Computed values

Sc3Ti3In2 (#38); DFT (LDA); calculated band gap 0.0 eV
LaCu9Sn4 (#140); DFT (r2SCAN); nearest neighbours (Cu–Cu) 2.51 Å; nearest neighbours (Cu–Sn) 2.58 Å; nearest neighbours (La–Sn) 3.49 Å
LiZnAsS4 (#82); DFT (r2SCAN); electron mass (in the ab plane) 1.4 m_e; electron mass (along c) 0.95 m_e
Pd8Ga2Bi (#12); DFT-PBEsol; formation energy -0.4 eV/atom
La2Rh2Al (#64); DFT (r2SCAN); bulk modulus 82 GPa
Be2Ge2As3P (#5); DFT (r2SCAN); density 4.54 g/cm³; energy above competing phases 3 meV/atom; cohesive energy 3.68 eV/atom
LaSnTe3 (C2/m); r2SCAN+rVV10; electron effective mass 0.25 m_e
Mn2Pd7Au2 (Imm2); DFT (r2SCAN); magnetic moment 0.0 μB/atom
BaAgCr2O8 (#2); r2SCAN shifted to the HSE06 gap; calculated onset above band gap 0.02 eV; onset of direct absorption at 10 per μm 2.05 eV; efficiency of an ideal solar cell 0.5 μm thick by direct absorption 20.5 %
BaTe3 (Pmm2); r2SCAN+rVV10; permittivity at 633 nm (ε1) 1.9; permittivity at 633 nm (ε2) 3.3
BaMn2(P2O7)2 (P-1); r2SCAN+U; elastic constant (C11) 156 GPa; elastic constant (C12) 60.2 GPa; elastic constant (C13) 18.8 GPa; elastic constant (C22) 157 GPa; elastic constant (C23) 22.1 GPa; elastic constant (C33) 84.9 GPa
BaGe6N8 (#44), evaluated at temperature T = 600 K; DFT (r2SCAN); lattice thermal conductivity 5.1 W/(m K); isotopically pure lattice thermal conductivity 5.1 W/(m K); lattice thermal conductivity in 100 nm grains 3.6 W/(m K); lattice thermal diffusivity 1.9 mm²/s; isochoric heat capacity 2.68 MJ/(m³ K); heat capacity weighted anharmonic linewidth percent of frequency 1.9